formula  space group  case  theory  remark  result
TeO3  C2/m  holes  r2SCAN+SOC  -  highest power factor normalised by the relaxation time at 300 K 19 ×10¹⁰ W/(m K² s); highest power factor normalised by the relaxation time at 600 K 30 ×10¹⁰ W/(m K² s); highest power factor normalised by the relaxation time at 900 K 32 ×10¹⁰ W/(m K² s)
Ba4InTaO8  Cmmm  conduction-band electrons  r2SCAN+SOC  -  highest power factor normalised by the relaxation time at 300 K 6.9 ×10¹⁰ W/(m K² s); highest power factor normalised by the relaxation time at 600 K 20 ×10¹⁰ W/(m K² s); highest power factor normalised by the relaxation time at 900 K 30 ×10¹⁰ W/(m K² s)
LuAuSi  P-6m2  conduction-band electrons  HSE06+SOC  -  highest power factor normalised by the relaxation time at 300 K 3.1 ×10¹⁰ W/(m K² s); highest power factor normalised by the relaxation time at 600 K 9.9 ×10¹⁰ W/(m K² s); highest power factor normalised by the relaxation time at 900 K 15 ×10¹⁰ W/(m K² s)
In2AlAs3  I-4m2  holes  r2SCAN+SOC  The undoped crystal's own electrons and holes change the coefficient by 10 μV/K or more up to 10¹⁸ per cm³ at 900 K, and the second set's often at heavier doping and lower temperature too. Those values hang on the gap, and on giving electrons and holes the same relaxation time. r2SCAN usually makes a gap too narrow. HSE06 gives these bands a gap of 1.03 eV  highest power factor normalised by the relaxation time at 300 K 7.9 ×10¹⁰ W/(m K² s); highest power factor normalised by the relaxation time at 600 K 27 ×10¹⁰ W/(m K² s); highest power factor normalised by the relaxation time at 900 K 50 ×10¹⁰ W/(m K² s)
CaMgP2Se6  R3  conduction-band electrons  HSE06+SOC  -  highest power factor normalised by the relaxation time at 300 K 17 ×10¹⁰ W/(m K² s); highest power factor normalised by the relaxation time at 600 K 32 ×10¹⁰ W/(m K² s); highest power factor normalised by the relaxation time at 900 K 43 ×10¹⁰ W/(m K² s)
KHgF3  Pm-3m  hole-type charge carriers  HSE06+SOC  -  highest power factor normalised by the relaxation time at 300 K 35 ×10¹⁰ W/(m K² s); highest power factor normalised by the relaxation time at 600 K 64 ×10¹⁰ W/(m K² s); highest power factor normalised by the relaxation time at 900 K 91 ×10¹⁰ W/(m K² s)
RbCd(CO3)F  P-6m2  conduction-band electrons  r2SCAN+SOC  -  highest power factor normalised by the relaxation time at 300 K 2.8 ×10¹⁰ W/(m K² s); highest power factor normalised by the relaxation time at 600 K 7.7 ×10¹⁰ W/(m K² s); highest power factor normalised by the relaxation time at 900 K 14 ×10¹⁰ W/(m K² s)
ferroelectric LiTaO3  -  conduction-band electrons  HSE06+SOC  -  highest power factor normalised by the relaxation time at 300 K 31 ×10¹⁰ W/(m K² s); highest power factor normalised by the relaxation time at 600 K 67 ×10¹⁰ W/(m K² s); highest power factor normalised by the relaxation time at 900 K 89 ×10¹⁰ W/(m K² s)
Ag4TeO5  I4/m  electrons  r2SCAN+SOC  The undoped crystal's own electrons and holes change the coefficient by 10 μV/K or more up to 10¹⁹ per cm³ at 300 K, up to 10¹⁹ at 600 K and up to 10²⁰ at 900 K, and the second set's often at heavier doping and lower temperature too. Those values hang on the gap, and on giving electrons and holes the same relaxation time. r2SCAN usually makes a gap too narrow. HSE06 gives these bands a gap of 0.86 eV  highest power factor normalised by the relaxation time at 300 K 2.7 ×10¹⁰ W/(m K² s); highest power factor normalised by the relaxation time at 600 K 7.2 ×10¹⁰ W/(m K² s); highest power factor normalised by the relaxation time at 900 K 14 ×10¹⁰ W/(m K² s)
fergusonite YNbO4  C2/c  hole-type charge carriers  HSE06+SOC  -  maximum S²σ/τ at 300 K for abs(S) ≥ 100 μV/K 9.3 ×10¹⁰ W/(m K² s)
BiMgO(AsO4)  P-1  conduction-band electrons  HSE06+SOC  -  highest power factor normalised by the relaxation time at 300 K 13 ×10¹⁰ W/(m K² s); highest power factor normalised by the relaxation time at 600 K 24 ×10¹⁰ W/(m K² s); highest power factor normalised by the relaxation time at 900 K 27 ×10¹⁰ W/(m K² s)
GaAs  -  hole-type charge carriers  HSE06+SOC  -  highest power factor normalised by the relaxation time at 300 K 7.6 ×10¹⁰ W/(m K² s); highest power factor normalised by the relaxation time at 600 K 28 ×10¹⁰ W/(m K² s); highest power factor normalised by the relaxation time at 900 K 58 ×10¹⁰ W/(m K² s)
YAB (YAl3(BO3)4)  -  conduction-band electrons  HSE06+SOC  -  highest power factor normalised by the relaxation time at 300 K 13 ×10¹⁰ W/(m K² s); highest power factor normalised by the relaxation time at 600 K 16 ×10¹⁰ W/(m K² s); highest power factor normalised by the relaxation time at 900 K 15 ×10¹⁰ W/(m K² s)
SrO2  Pnma  hole-type charge carriers  r2SCAN+SOC  -  highest power factor normalised by the relaxation time at 300 K 33 ×10¹⁰ W/(m K² s); highest power factor normalised by the relaxation time at 600 K 63 ×10¹⁰ W/(m K² s); highest power factor normalised by the relaxation time at 900 K 73 ×10¹⁰ W/(m K² s)
C11H8Cl2N2OZn  C2/c  conduction-band electrons  HSE06+SOC  The electrons are so heavy that they may hop rather than move in bands, which the calculation assumes  highest power factor normalised by the relaxation time at 300 K 3.7 ×10¹⁰ W/(m K² s); highest power factor normalised by the relaxation time at 600 K 3.8 ×10¹⁰ W/(m K² s); highest power factor normalised by the relaxation time at 900 K 3.3 ×10¹⁰ W/(m K² s)
LaCuS2  P2_1/c  conduction-band electrons  r2SCAN+SOC  -  maximum S²σ/τ at 300 K for abs(S) ≥ 100 μV/K 4.9 ×10¹⁰ W/(m K² s)